Task: estimate the DFT-r2SCAN result for O11Sn4Sr4 (space group P1).
Answer: unit cell volume (Z = 1) 269.6 Å³

Task: estimate the DFT-r2SCAN result for Ca8Au2Al (space group C2/m).
Answer: conventional cell volume 703.1 Å³ and number of atoms in the cell 22

Q: What does DFT-r2SCAN give for GeNiSb (space group R-3m)?
A: The volume of the unit cell (hexagonal axes, Z = 6) is 356.9 Å³.

Task: estimate the DFT-PBEsol result for Cu6S5Se (space group C222).
Answer: volume of the unit cell (24 atoms) 414.2 Å³ and volume per atom 17.26 Å³